Computed values

## δ-O₃W, at 300 K
r2SCAN results
upper cut-off frequency enclosing 50% of the integrated spectral thermal conductivity κ(ω) for 100 nm grains: 88 cm-1
upper cut-off frequency enclosing 90% of the integrated spectral thermal conductivity κ(ω) for 100 nm grains: 342 cm-1

## AgBrCl₂Pb (space group P2₁/m)
r2SCAN+rVV10 results
V_zz(Ag): -6.68 ×10²¹ V/m²
EFG asymmetry parameter η at the Ag site: 0.73
V_zz(Pb): 5.01 ×10²¹ V/m²
EFG asymmetry parameter η at the Pb site: 0.90
V_zz(Br): -13.1 ×10²¹ V/m²
EFG asymmetry parameter η at the Br site: 0.34